{"formula": "Sn3C5", "sg": "P-43m", "xc": "HSE06 hybrid DFT", "remark": "doubtful: it includes the strain energy of another functional's geometry", "mixing energy relative to C and Sn in the Fd3̄m structure [meV per atom]": 1237}